Simulation summary

## R-3 BaSnF6(11-20) on R-3 ZnGeO3(0001)
r²SCAN+rVV10 with HSE06 band edges results
barrier height for holes going from BaSnF6 to ZnGeO3: -3.56 eV
barrier height for electrons going from ZnGeO3 to BaSnF6: -0.27 eV

## zinc-blende BeTe(100)/tetragonal K2HgO2(001) heterostructure, lattice match 2
r²SCAN+rVV10 with HSE06 band edges results
barrier height for holes going from BeTe to K2HgO2: 3.01 eV
barrier height for electrons going from K2HgO2 to BeTe: 2.11 eV

## F-43m CuBr(100) on P-4m2 InGaP2(001) [zincblende (100)], fit 4
r²SCAN+rVV10 with HSE06 band edges results
remark: not checked against measurements
barrier height for holes going from CuBr to InGaP2: 0.26 eV
barrier height for electrons going from InGaP2 to CuBr: 0.67 eV

## trigonal BaMg2Sb2(10-11)/cubic antiperovskite Ca3PN(100) heterostructure
r²SCAN+rVV10 with HSE06 band edges results
barrier height for holes going from BaMg2Sb2 to Ca3PN: -0.28 eV
barrier height for electrons going from Ca3PN to BaMg2Sb2: -0.74 eV

## P63mc ZnO(11-20) on I-42d AgGaTe2(101)
r²SCAN+rVV10 with HSE06 band edges results
barrier height for holes going from ZnO to AgGaTe2: -2.23 eV
barrier height for electrons going from AgGaTe2 to ZnO: -0.770 eV

## β-Zr2N2S(0001)/hexagonal ZnO(10-10) heterostructure
r²SCAN+rVV10 with HSE06 band edges results
barrier height for holes going from Zr2N2S to ZnO: 1.57 eV
barrier height for electrons going from ZnO to Zr2N2S: 0.48 eV

## cubic CdSe(110)/orthorhombic CaCl2(010) heterostructure
r²SCAN+rVV10 with HSE06 band edges results
barrier height for holes going from CdSe to CaCl2: 2.54 eV
barrier height for electrons going from CaCl2 to CdSe: -3.11 eV

## hexagonal BeO(11-20)/rhombohedral CdCN2(11-20) heterostructure
r²SCAN+rVV10 with HSE06 band edges results
barrier height for holes going from BeO to CdCN2: -2.54 eV
barrier height for electrons going from CdCN2 to BeO: 3.46 eV